First-principles data

Formula & Space group & Functional & Spin magnetisation [T] \\
\hline
Ag2 Fe1 Pt5 & I4/mmm & r²SCAN with spin–orbit coupling & 0.47 \\
Fe1 Pd4 & I4/m & r²SCAN with spin–orbit coupling & 0.74 \\
Se3 Ti2 & R$\bar{3}$ & r²SCAN with spin–orbit coupling & 0.08 \\
Cr2 Fe1 Te4 & C2/m & r²SCAN with spin–orbit coupling & 0.66 \\
Fe1 Hf1 Ir1 & Imma & r²SCAN with spin–orbit coupling & 0.65 \\
ThMn12-type ZrFe$_{12}$ & - & r²SCAN with spin–orbit coupling & 2.10 \\
Mn1 Rh2 Sc1 & Fm$\bar{3}$m & r²SCAN with spin–orbit coupling & 0.84 \\
Co1 Ge2 Ni1 Y1 & I$\bar{4}$m2 & r²SCAN with spin–orbit coupling & 0.21 \\
As4 Co1 La2 Ni3 & P$\bar{4}$m2 & r²SCAN with spin–orbit coupling & 0.11 \\
Ni4 Zn1 & I4/m & r²SCAN with spin–orbit coupling & 0.45 \\